{"compound": "Cu3Au8", "space_group": "C2/m", "method": "r2SCAN", "electrons per atom (filled shells, Cu 3d)": 9.8, "band centre from the Fermi level (filled shells, Cu 3d) [eV]": -2.36, "electrons per atom (filled shells, Au 5d)": 9.8, "band centre from the Fermi level (filled shells, Au 5d) [eV]": -4.53}